First-principles data

According to DFT-HSE06, InSr [P63/mmc] has a cell volume of 336.5 Å³ and a number of atoms in the cell of 8.
According to DFT-PBEsol, CaMg3Sc2Ag6 [I4mm] has a volume of the unit cell (Z = 2) of 465.7 Å³.